First-principles data

[r²SCAN+rVV10] CsTa2O5F in I-4m2: formation energy per atom = -3.16 eV/atom
[PBE] Al3C2N3 in Cm: formation energy per atom = -0.35 eV/atom
[r²SCANh] tetragonal silver tantalate: formation energy per atom = -2.25 eV/atom
[r2SCAN] Na5Si(PO4)3 in R32: formation energy per atom = -2.49 eV/atom